Within DFT-HSE06, K2NaLiZn2Se4 in C222 (on the lattice of K2NaLiZn2Te4) is found to have a calculated smallest direct gap of 2.112 eV.